Calculations on rhombohedral Sr6YAl(BO3)6 in No. 148 (at 600 K) with DFT (r2SCAN) yield a cubic anharmonic force as a percentage of the harmonic force at classical thermal displacements of 19, a percentage of the inverse lifetime of heat-carrying phonons due to four-phonon collisions of 14 and a coherence contribution to lattice thermal conductivity in percent of 37.